Y2Te3 (Fddd), temp. 600 K by r2SCAN+rVV10 => lattice thermal conductivity (a) 1.4 W/(m K), lattice thermal conductivity (b) 1.6 W/(m K), lattice thermal conductivity (c) 1.4 W/(m K)
TiZnGd2O6 (P21/c), temp. 300 K by DFT-r2SCAN => lattice thermal conductivity 3.6 W/(m K), isotopically pure lattice thermal conductivity 3.6 W/(m K), lattice thermal conductivity in 100 nm grains 2.6 W/(m K), lattice thermal diffusivity 1.3 mm²/s, isochoric heat capacity 2.86 MJ/(m³ K), heat capacity weighted anharmonic linewidth percent of frequency 3.5
BaCuCrSe3 (P21/m), at 600 K by DFT-r2SCAN => lattice thermal conductivity 1.1 W/(m K), isotopically pure lattice thermal conductivity 1.1 W/(m K), lattice thermal conductivity in 100 nm grains 0.90 W/(m K), lattice thermal diffusivity 0.64 mm²/s, isochoric heat capacity 1.75 MJ/(m³ K), heat capacity weighted anharmonic linewidth percent of frequency 7.4
V2O5 (C2/m), temp. 300 K by r2SCAN+rVV10 => lattice thermal conductivity 7.4 W/(m K), isotopically pure lattice thermal conductivity 7.4 W/(m K), lattice thermal conductivity in 100 nm grains 5.3 W/(m K), lattice thermal diffusivity 3.1 mm²/s, isochoric heat capacity 2.39 MJ/(m³ K), heat capacity weighted anharmonic linewidth percent of frequency 2.6 [experiment: V2O5 (Pmmn): thermal conductivity = 4.4 W/(m K) (298 K)]